## CuAl2AsSe2 in I-4m2, tetragonal, at 600 K
r²SCAN results
median mean free path (MFP) of heat-conducting phonons: 37 nm
median velocity of the phonons responsible for heat conduction: 2.5 km s⁻¹
τ_median of heat-conducting phonons: 14 ps

## Fe3Al2Si3 in P-1, triclinic, at 300 K
r²SCAN results
median mean free path (MFP) of heat-conducting phonons: 50 nm
median velocity of the phonons responsible for heat conduction: 4.6 km s⁻¹
τ_median of heat-conducting phonons: 10 ps